First-principles data

Li4Lu5Po8Te2 (space group P-3m1, trigonal); r2SCAN+rVV10; conventional cell volume (Z = 1) 568.9 Å³; volume per atom 29.94 Å³
iron indium boride (Fe2InB2) (space group Cmmm, orthorhombic); DFT-HSE06 (remark: not the ground state); volume of the conventional unit cell (Z = 2) 105.7 Å³; volume per atom 10.57 Å³
intermetallic NiCu4Ag2In2 (space group C2/m, monoclinic); PET-OMat-S (machine-learned potential); cell volume 272.5 Å³; number of formula units Z 2
Hf2Zr3Rh2 (space group C2/m); DFT-r2SCAN; unit-cell volume (Z = 2) 286.2 Å³
Cd3Cu3P4 (space group P-42m); DFT (LDA); cell volume (Z = 1) 181.4 Å³; volume per atom 18.14 Å³
intermetallic Ta2WAl (space group P4/mmm, tetragonal); DFT-r2SCAN; unit cell volume 67.11 Å³; number of atoms in the cell 4; volume per atom 16.78 Å³
TiWPtAl3 (space group Amm2); PET-MAD-S 1.6 (machine-learned potential); cell volume (Z = 2) 181.2 Å³
rubidium magnesium scandium chloride (RbMgScCl6) (space group P312, trigonal); DFT-PBEsol; volume of the unit cell (9 atoms) 263.2 Å³
intermetallic Hf6PtBi2 (space group P-62m, hexagonal); DFT-r2SCAN; volume of the unit cell (9 atoms) 197.5 Å³
Pd4PtSbP (space group P4/mmm, tetragonal); DFT-r2SCAN; unit-cell volume (Z = 1) 111.1 Å³
anosovite-type Ta3N5; DFT-PBEsol; unit cell volume (32 atoms) 405.5 Å³
Th3ON2Te3 (space group P-4m2, tetragonal); r2SCAN+rVV10; conventional cell volume 428.8 Å³; number of formula units Z 2; volume per atom 23.82 Å³